DFT results

- monoclinic zirconia, (Ge_Zr–Sr_Zr) defect complex: HSE06 (2−/4−) level relative to the valence band maximum 4.23 eV, (2−/4−) level's depth below the conduction band minimum 0.97 eV
- LaAuSnTe3 (Cmcm): r²SCAN+rVV10 shifted to the HSE06 gap index of refraction along a at a wavelength of 589 nm 5.56, refractive index for 589 nm light polarised parallel to the b-axis 4.94, refractive index at 589 nm for light polarized along c 4.32
- CsTlPbBi2 (I-4m2): r²SCAN+rVV10 zz component of the Cs electric-field-gradient tensor in its principal axis system 3.88 ×10²¹ V/m², cesium electric field gradient (EFG) asymmetry parameter 0.00, magnitude of the Cs quadrupole coupling constant 0.322 MHz, highest zero-field quadrupole resonance frequency of the Cs nuclei 0.069 MHz, zz component of the Tl electric-field-gradient tensor in its principal axis system -1.96 ×10²¹ V/m², thallium electric field gradient (EFG) asymmetry parameter 0.00
- RbPa3S6 (P21/m): r²SCAN+rVV10 V/N 25.8 Å3/atom
- monoclinic Ca2La3YTe6 (C2/m, no. 12): r²SCAN+rVV10 electronic density of states at the Fermi level N(E_F) 0.50 per eV per atom
- orthorhombic OsP2 (osmium diphosphide) (Pnnm, no. 58), using the OsAs2 cell parameters: GGA-PBEsol calculated smallest direct gap 0.901 eV
- monoclinic SrMgSn2Se4 (P2/m, no. 10): r²SCAN+rVV10 shortest Mg–Se distance 2.86 Å, shortest Sn–Se distance 2.95 Å, shortest Sr–Se distance 3.02 Å
- C11b niobium disilicide: r²SCAN ΔH_f -0.42 eV/atom [observed: NbSi2 (hexagonal, P6222): formation enthalpy -138.1 kJ/mol (298 K)]
- full-Heusler TiRu2Ge: r²SCAN wavenumber of the lowest-lying optical phonon at the Brillouin zone centre (negative if imaginary) 206.6 cm⁻¹
- monoclinic Co2VS3 (P21/m, no. 11): HSE06 calculated E_gap 0.89 eV
- orthorhombic Ti2NbIr5 (Pbam, no. 55): r²SCAN electronic density of states at the Fermi level N(E_F) 0.52 per eV per atom
- tetragonal Mn2FeB2 (P4/mbm, no. 127): r²SCAN B–B nearest-neighbor distance 1.81 Å, shortest Fe–B distance 2.20 Å, shortest Mn–B distance 2.20 Å